When Ba<sub>3</sub>BiCa<sub>3</sub>H<sub>3</sub>Sb<sub>2</sub> [R32, No. 155] is calculated with DFT (PBEsol), the unit cell volume (hexagonal axes, Z = 3) is 993.6 Å³. We ran vdW-DF-cx on AgBiCl<sub>6</sub>CuK [R3, No. 146] (remark: doubtful: it relaxed to a cell whose proportions differ from the given one's by over 8%) and found that its volume of the conventional unit cell (hexagonal axes) is 831.9 Å³, its number of atoms in the cell is 30 and its volume per atom is 27.73 Å³. We ran PET-OMAD-S (machine-learned potential) on BiGeInTe<sub>4</sub> [I-4m2, No. 119] and found that its conventional cell volume is 429.4 Å³ and its number of atoms in the cell is 14. When EuFe4Al8 [I4/mmm] is calculated with PBE+U, the volume of the unit cell (Z = 2) is 390.8 Å³ and the volume per atom is 15.03 Å³. We ran DFT (PBEsol) on Ba<sub>2</sub>Na<sub>4</sub>S<sub>5</sub>SeSn<sub>2</sub>Te<sub>2</sub> [Cm, No. 8] and found that its cell volume (32 atoms) is 866.7 Å³. We ran r2SCAN meta-GGA on HfNbSnTi [P4mm, No. 99] and found that its volume of the conventional unit cell is 78.03 Å³ and its number of atoms in the cell is 4. When Al<sub>2</sub>Mn<sub>3</sub>Re [Amm2, No. 38] is calculated with SOGGA, the cell volume V (12 atoms) is 143.7 Å³. We ran r2SCAN meta-GGA on SiTi<sub>2</sub>Zr [P4<sub>2</sub>/n, No. 86] and found that its cell volume is 577.6 Å³ and its number of atoms in the cell is 32.